Simulation summary

- Hf3Mn2Ag in P4/mmm: r2SCAN meta-GGA unit cell volume 101.4 Å³, number of formula units Z 1
- C2 Mo1 Ta1 in P63/mmc, #194: DFT (PBEsol) conventional cell volume (Z = 2) 84.00 Å³, volume per atom 10.50 Å³
- Co1 Ir2 V3 in C2/m, #12: MACE-MPA-0 (machine-learned potential) unit cell volume (Z = 2) 157.8 Å³
- ordered Na2.5Li0.5AlF6 in R3, #146: r2SCAN meta-GGA cell volume V (hexagonal axes, 60 atoms) 673.2 Å³